Computed values

[DFT-LDA] Ni3CdP (space group Pm-3m): density of states within about 0.2 eV of the Fermi level = 0.445 states/eV per atom
[HSE] AgF6MgSc (space group No. 74): calculated least direct gap = 5.14 eV
[GGA-PBE] FeRh8 (space group No. 164): largest atomic moment = 2.75 μB, magnetisation = 0.00 T, size of the spin polarisation at Fermi level = 0.0 %, lead of parallel spins over the best other order = -2 meV per magnetic atom
[r²SCAN] Li3MnNi4O8 (space group No. 139): formation energy = -1.62 eV/atom
[r²SCAN] Cs3BaF5 (space group Amm2): density = 4.54 g/cm³, cohesive energy = 4.15 eV/atom
[DFT-LDA] Al3As2P (space group No. 156), (10-10) in-plane biaxial strain of -1%: hole mass (harmonic mean over directions) = 0.282 m_e
[GGA-PBEsol] AlGeLiO4 (space group No. 82): shear modulus (Hill average) = 34.31 GPa, Young's modulus (Hill average) = 86.56 GPa, elastic constant C11 = 81.53 GPa, elastic constant C12 = 34.10 GPa, elastic constant C13 = 57.16 GPa
[r²SCAN] AsMn2Ni2Sb (space group No. 122): density = 7.39 g/cm³, energy above competing phases = 19 meV/atom, cohesive energy = 3.91 eV/atom, states at Fermi level = 0.31 per eV per atom
[r²SCAN] BeTe (space group P-3m1): formation energy = -0.37 eV/atom
[Boltzmann equation in PET-MAD, on a structure that the potential relaxed and DFT didn't] Cs2O3RbSb (space group No. 198), temperature: 300: mean lattice thermal conductivity at 300 K by the Boltzmann equation in a learned potential = 0.53 W/(m K), lattice thermal conductivity in its best direction at 300 K by the Boltzmann equation in a learned potential = 0.53 W/(m K), lattice thermal conductivity in its worst direction at 300 K by the Boltzmann equation in a learned potential = 0.53 W/(m K), ratio of the best direction's lattice thermal conductivity to the worst's at 300 K by the Boltzmann equation in a learned potential = 1.00, mean lattice thermal conductivity with one isotope of each element at 300 K by the Boltzmann equation in a learned potential = 0.53 W/(m K), mean width of the phonons, as a share of their frequency, at 300 K by the Boltzmann equation in a learned potential = 6.9 %
[r2SCAN+rVV10] SrIrH7 (space group P212121): volume = 9.5 Å³/atom
[r2SCAN] titanium-doped MoS2 containing 50 mol% WS2, with a dopant concentration of 10^19.1 cm⁻³, after growth in 10^−3.5 bar of hydrogen at 900 °C and anion share 0.4 followed by annealing at 425 °C (remark: hydrogen from H2 or its compound with the anion, whichever gives it the lower chemical potential): acceptor level = 0.227 eV, log10 of the solubility per cm³ = 18.59, supersaturation = 0.207 eV